Crystal	Space group	Theory	Result
orthorhombic BiRh2O5	No. 62	r2SCAN	ω_p 1.87 eV; v_F,rms 2.14 ×10⁵ m/s; figure of merit ρ_0λ 32.6 ×10⁻¹⁶ Ω m²; lowest plasma frequency ω_p 1.18 eV; largest intraband plasma frequency 2.50 eV; ρ × λ (best axis) 20.3 ×10⁻¹⁶ Ω m²
rhombohedral Mn2GaC	No. 160	r2SCAN	ω_p 2.76 eV; v_F,rms 2.80 ×10⁵ m/s; figure of merit ρ_0λ 20.0 ×10⁻¹⁶ Ω m²; lowest plasma frequency ω_p 2.28 eV; largest intraband plasma frequency 2.97 eV; ρ × λ (best axis) 19.2 ×10⁻¹⁶ Ω m²
cubic Ca3Cu6Al2	No. 229	r2SCAN	ω_p 4.13 eV; v_F,rms 4.63 ×10⁵ m/s; figure of merit ρ_0λ 14.5 ×10⁻¹⁶ Ω m²
tetragonal Sc4TaRh5	No. 123	r2SCAN	ω_p 3.77 eV; v_F,rms 4.19 ×10⁵ m/s; figure of merit ρ_0λ 15.7 ×10⁻¹⁶ Ω m²; lowest plasma frequency ω_p 3.19 eV; largest intraband plasma frequency 4.73 eV; ρ × λ (best axis) 11.0 ×10⁻¹⁶ Ω m²
La6BiSb3As2	C2/m	r2SCAN+rVV10	ω_p 0.94 eV; v_F,rms 3.95 ×10⁵ m/s; figure of merit ρ_0λ 230 ×10⁻¹⁶ Ω m²
tetragonal SmPtSi	No. 109	r2SCAN	ω_p 3.89 eV; v_F,rms 4.43 ×10⁵ m/s; figure of merit ρ_0λ 15.3 ×10⁻¹⁶ Ω m²; lowest plasma frequency ω_p 3.62 eV; largest intraband plasma frequency 4.01 eV; ρ × λ (best axis) 13.8 ×10⁻¹⁶ Ω m²
tetragonal SrCu4Ga2	No. 140	r2SCAN	ω_p 4.92 eV; v_F,rms 6.14 ×10⁵ m/s; figure of merit ρ_0λ 13.2 ×10⁻¹⁶ Ω m²; lowest plasma frequency ω_p 4.39 eV; largest intraband plasma frequency 5.85 eV; ρ × λ (best axis) 9.14 ×10⁻¹⁶ Ω m²
rhombohedral Rb4LiPa3Te8	No. 166	r2SCAN+rVV10	ω_p 0.81 eV; v_F,rms 1.44 ×10⁵ m/s; figure of merit ρ_0λ 113 ×10⁻¹⁶ Ω m²; lowest plasma frequency ω_p 0.16 eV; largest intraband plasma frequency 0.98 eV; ρ × λ (best axis) 76.6 ×10⁻¹⁶ Ω m²